rhombohedral V$_{7}$Mo (space group R$\bar{3}$m) | r2SCAN meta-GGA | bulk modulus: 166 GPa
hexagonal Tb$_{5}$Ru$_{19}$P$_{12}$ (space group P$\bar{6}$2m) | r2SCAN meta-GGA | volume: 15 Å³/atom
orthorhombic CoNiPd$_{14}$ (space group Amm2) | r2SCAN meta-GGA | magnetisation: 0.41 T | spin polarisation at Fermi level: -74 %
rhombohedral La$_{4}$Ga$_{3}$ (space group R$\bar{3}$) | r2SCAN meta-GGA | nearest neighbours (La–Ga): 3.16 Å